Simulation summary

DFT-r2SCAN predicts that CaGeN2 in I-42d has a crystallographic density Dx of 4.44 g/cm^3, a decomposition energy ΔEd (compound minus competing phases) of 6 meV per atom and a cohesive energy Ec of 4.67 eV/atom.

DFT-r2SCAN gives CaAgSb in Pnma a crystallographic density Dx of 5.98 g/cm^3, a decomposition energy ΔEd (compound minus competing phases) of 7 meV per atom and a cohesive energy Ec of 3.30 eV/atom.

DFT-HSE06 predicts that Cs3RbPt2Bi4 in Amm2 has a crystallographic density Dx of 6.851 g/cm^3, a ⟨dNN⟩ of 3.109 angstrom, a lattice constant a of 7.131 angstrom, a unit-cell edge length b of 7.809 angstrom, a lattice parameter c of 14.89 angstrom and a mean nearest-neighbour (NN) distance of cesium for a coordination number of 2 of 3.756 angstrom.

DFT-PBEsol gives Sb2S3 (antimony trisulfide) in R-3c a crystallographic density Dx of 4.344 g/cm^3, a ⟨dNN⟩ of 2.628 angstrom, a lattice constant a of 7.127 angstrom, a lattice parameter c of 17.71 angstrom and a mean Sb-site bond distance (CN = 6) of 2.749 angstrom. Experimentally, Sb2S3 (stibnite, Pnma) has a density of 4.6276 g/cm³ (X-ray).

DFT-r2SCAN gives Ga3B3As4Bi2 in P3m1 a crystallographic density Dx of 6.325 g/cm^3, a ⟨dNN⟩ of 2.280 angstrom, a lattice constant a of 3.664 angstrom, a lattice parameter c of 21.66 angstrom and a mean Bi-site bond distance (CN = 4) of 2.846 angstrom.

DFT-HSE06 predicts that Au2InAlS2Se2 in P1 has a crystallographic density Dx of 6.276 g/cm^3, a ⟨dNN⟩ of 2.361 angstrom, a lattice constant a of 6.018 angstrom, a unit-cell edge length b of 6.177 angstrom, a lattice parameter c of 6.861 angstrom and a mean Au-site bond distance (CN = 4) of 2.707 angstrom.

r2SCAN+rVV10 gives AlSiON glass (20.6 at.% Al, 16.8 at.% Si, 58.9 at.% O and 3.8 at.% N) (remark: a learned potential made the glass) a mass density ρm of 2.70 g/cm^3.

r2SCAN+rVV10 predicts that InSnSiSb in Pc has a crystallographic density Dx of 5.10 g/cm^3 and a total DOS at the Fermi energy of 0.01 per eV per atom.

r2SCAN+rVV10 gives SiMgON glass (26.3 at.% Si, 14.8 at.% Mg, 41.8 at.% O and 17.1 at.% N) (remark: a learned potential made the glass) a mass density ρm of 2.82 g/cm^3.

r2SCAN+rVV10 gives amorphous Sb34As23Se43 (remark: a learned potential made the glass) a mass density ρm of 5.23 g/cm^3.

r2SCAN+rVV10 predicts that silicon potassium oxide glass (Si0.7K0.3O1.55) (remark: a learned potential made the glass) has a dens. of 2.267 g/cm^3, a Young's modulus of 41.1 GPa, an avg. CN of cations of 4.83, an average nearest-neighbor bond length of 2.169 angstrom and a formation energy of -2.84 eV/atom.

DFT-r2SCAN gives LaPd6Sb in P4/mmm a crystallographic density Dx of 10.70 g/cm^3, a ⟨dNN⟩ of 2.841 angstrom, a lattice constant a of 4.159 angstrom, a lattice parameter c of 8.069 angstrom and a mean Sb-site bond distance (CN = 12) of 2.852 angstrom.

r2SCAN+rVV10 gives RbErZnSe3 in Cmcm a crystallographic density Dx of 5.56 g/cm^3 and a decomposition energy ΔEd (compound minus competing phases) of -9 meV per atom.

DFT-r2SCAN predicts that Cu2HfO3 in P-1 has a crystallographic density Dx of 8.16 g/cm^3, a decomposition energy ΔEd (compound minus competing phases) of 103 meV per atom and a cohesive energy Ec of 5.83 eV/atom.

DFT-r2SCAN gives Cs2SrGe2Se2S2 in C2/m a crystallographic density Dx of 4.220 g/cm^3, a ⟨dNN⟩ of 2.756 angstrom, a lattice constant a of 18.14 angstrom, a unit-cell edge length b of 4.054 angstrom, a lattice parameter c of 8.753 angstrom and an angle β between the conventional lattice vectors a and c of 118.2 degrees.

DFT-r2SCAN gives MgLiN in P42/mmc a crystallographic density Dx of 2.189 g/cm^3, a ⟨dNN⟩ of 1.934 angstrom, a lattice constant a of 3.565 angstrom, a lattice parameter c of 5.402 angstrom and a Li-site bond distance averaged over the first neighbor shell of 1.783 angstrom. Experiment gives MgLiN (antifluorite type) a density of 2.41 g/cm³.

r2SCAN+U+rVV10 predicts that MnI2F2 in Cmmm has a crystallographic density Dx of 5.20 g/cm^3.

DFT-r2SCAN predicts that Zr2Te in P4/nmm has a crystallographic density Dx of 6.76 g/cm^3, a decomposition energy ΔEd (compound minus competing phases) of 69 meV per atom, a cohesive energy Ec of 5.22 eV/atom and a total DOS at the Fermi energy of 0.51 per eV per atom.

HSE06+D3 gives Cl (chlorine) in I4/m (remark: doubtful: two programs disagree under rev-vdW-DF2) a crystallographic density Dx of 1.623 g/cm^3, a ⟨dNN⟩ of 1.971 angstrom and a Cl-site bond distance averaged over the first neighbor shell of 1.971 angstrom. Measurements on Cl2 (orthorhombic, Cmce) find a density of 2.09 g/cm³.

DFT-r2SCAN predicts that CuAg5In2 in P4/mmm has a crystallographic density Dx of 9.81 g/cm^3, a decomposition energy ΔEd (compound minus competing phases) of 51 meV per atom, a cohesive energy Ec of 2.88 eV/atom and a total DOS at the Fermi energy of 0.29 per eV per atom.

r2SCAN+rVV10 predicts that C7H13CoN6 in P21/m has a crystallographic density Dx of 1.55 g/cm^3.

DFT-r2SCAN gives Bi4O4Se3 in Amm2 a crystallographic density Dx of 8.65 g/cm^3.

DFT-r2SCAN predicts that Mg3Sc4Rh in P4/mmm has a crystallographic density Dx of 3.403 g/cm^3, a ⟨dNN⟩ of 3.014 angstrom, a lattice constant a of 3.290 angstrom, a lattice parameter c of 16.03 angstrom and a mean Rh-site bond distance (CN = 8) of 2.793 angstrom.

r2SCAN+rVV10 gives indium gallium tungsten oxide glass (In0.54Ga0.36W0.1O1.65) (remark: a learned potential made the glass) a dens. of 6.406 g/cm^3, a Young's modulus of 104.599 GPa, an avg. CN of cations of 5.264, an average nearest-neighbor bond length of 2.044 angstrom and a formation energy of -1.927 eV/atom.